Computed values

rev-vdW-DF2 gives CrF2 [P21/c] (remark: in its own antiferromagnetic order) a net magnetic moment of 0.00 μB/formula unit.
r2SCAN+U+rVV10 gives Fe8O9(OH)6 [Pm] a total spin moment per formula unit of 0.00 μB.
DFT-r2SCAN predicts that Hf12Si13 [Pmmn, orthorhombic] has a magnetic moment of 0.00 μB/formula unit.
r2SCAN+rVV10 gives Pt3GeSe5 [Pm] a total magnetic moment of 0.00 μB/formula unit.
DFT-r2SCAN predicts that Fe2Ni8Si [C2/m, monoclinic] has a magnetic moment per formula unit of 10.14 μB.
r2SCAN+rVV10 gives Ra3Pb6Te2Se7 [P-31m, trigonal] a total magnetic moment of 0.00 μB per formula unit.
DFT-r2SCAN predicts that Sr3Pd4In4 [Immm, orthorhombic] has a total spin moment per formula unit of 0.00 μB.
DFT-r2SCAN predicts that K3TaO4 [Pmn21, orthorhombic] has a net moment per formula unit of 0.00 μB.
DFT-PBE predicts that NbTiO4 [I-4m2, tetragonal] has a total magnetic moment per formula unit of 0.68 μB.
rSCAN gives TiV3O8 [Cm, monoclinic] a magnetic moment of 3.0 μB/formula unit.
rSCAN gives Cs2KTiF6 [Fm-3m, cubic] a net moment of 1.0 μB/formula unit.
DFT-r2SCAN predicts that CaCo2O4 [P4122] (remark: the magnetic order is undecided) has a net magnetic moment per formula unit of 0.00 μB.
DFT-r2SCAN gives CaLa4N4 [I4/m] a net moment of 1.01 μB/formula unit.
DFT-r2SCAN predicts that Mn4FeCo3 [Immm] has a net moment of 0.00 μB per formula unit.
DFT-r2SCAN gives LaO(O2) [Cmcm, orthorhombic] a total magnetic moment per formula unit of 0.00 μB.
r2SCAN+U predicts that MoO2(SeO3) [P21/c] has a magnetic moment of 0.00 μB per formula unit.